Calculated properties

When Al<sub>4</sub>CuPd<sub>2</sub> (Cmmm) is calculated with r2SCAN, the electron-phonon coupling constant λ is 0.335 and the electrons' mean free path at 300 K is 14.33 nm.
We ran PBEsol on monoclinic ferric niobate (P2/c) (remark: doubtful: two programs disagree under PBEsol) and found that its calculated band gap is 0.19 eV. When it is measured, the optical gap is 2.04 eV (monoclinic, powder, diffuse reflectance).